Simulation summary

Compound	Space group	Case	Functional	Result
TaNiP8	P-31c	(10-11) surface, ending in 3 P over P	DFT-r2SCAN	work function 5.1 eV
Fr2TaTe3O12	R-3m, rhombohedral	-	DFT-r2SCAN	mean atomic volume 16 Å³/atom
BaZnAsF	P4/nmm, tetragonal	-	DFT-r2SCAN	average linear TEC at T = 100 K 11.8 10⁻⁶/K; average linear TEC at T = 200 K 15.4 10⁻⁶/K; average linear TEC at T = 300 K 16.3 10⁻⁶/K; average linear TEC at T = 400 K 16.6 10⁻⁶/K; average linear TEC at T = 500 K 16.8 10⁻⁶/K; average linear TEC at T = 700 K 16.9 10⁻⁶/K
C5H3BrO2	P21/c, monoclinic	-	r2SCAN+rVV10	2p orbital population per C atom (occupied states) 2.6; mean energy of the filled carbon 2p states measured from the valence band edge -5.59 eV; 1s orbital population per H atom (occupied states) 0.7; mean energy of the filled hydrogen 1s states measured from the valence band edge -6.38 eV; 2p orbital population per O atom (occupied states) 4.4; mean energy of the filled oxygen 2p states measured from the valence band edge -4.35 eV
Cu4TiTe4	I-42m, tetragonal	external pressure of 8 GPa	PET-OMAD-S (machine-learned potential)	mean atomic volume 21 Å³/atom
LaZn2Ge2	I4/mmm	-	DFT-r2SCAN	5d orbital population per La atom (occupied states) 2.3; lanthanum 5d band centre (filled states only, Fermi level at zero) -2.79 eV; 4f orbital population per La atom (occupied states) 0.2; lanthanum 4f band centre (filled states only, Fermi level at zero) -1.55 eV; 3d orbital population per Zn atom (occupied states) 10; zinc 3d band centre (filled states only, Fermi level at zero) -7.87 eV
Hf6CrSn2	P-62m	-	DFT-r2SCAN	bulk modulus B 112 GPa
LaCuMgSe3	P21/m, monoclinic	mobile holes (h⁺)	HSE06+SOC	peak thermoelectric power factor per relaxation time at 300 K 7.6 ×10¹⁰ W/(m K² s); peak thermoelectric power factor per relaxation time at 600 K 15 ×10¹⁰ W/(m K² s); peak thermoelectric power factor per relaxation time at 900 K 22 ×10¹⁰ W/(m K² s)